First-principles data

crystal & symmetry & theory & result \\
\hline
Hf3SnO8 & #123 & r2SCAN & cell volume (12 atoms) 129.8 Å³; volume per atom 10.81 Å³ \\
Ge2V2O7 & C2/c & r²SCAN+U & cell volume 560.6 Å³; number of atoms in the cell 44 \\
Ba2Au3GaGe4 & #115 & r2SCAN & cell volume 226.8 Å³; number of formula units Z 1 \\
SrSiO3 & Pm-3m & PBEsol & cell volume 48.94 Å³; number of atoms in the cell 5 \\
AgAsTeO6 & #163 & r2SCAN & cell volume 231.7 Å³; number of atoms in the cell 18 \\
Pt3AgRh4 & #10 & PET-OMat-S (machine-learned potential) & cell volume (8 atoms) 120.3 Å³ \\
InB & #2 & r2SCAN & cell volume (72 atoms) 1300 Å³ \\
GaAsO4 & P21/c & r²SCAN+rVV10 & cell volume (Z = 4) 283.0 Å³; volume per atom 11.79 Å³ \\
Ti2MoRh9 & #123 & r2SCAN & cell volume (Z = 1) 167.6 Å³ \\
CsRbIn2As2O & #8 & vdW-DF3-opt2 & cell volume 398.6 Å³; number of atoms in the cell 14 \\
EuPdRhGe2 & #129 & PBE+U & cell volume 194.2 Å³; number of atoms in the cell 10; volume per atom 19.42 Å³ \\
NbW3Ti2C3 & P3m1 & PBEsol & cell volume (9 atoms) 113.2 Å³ \\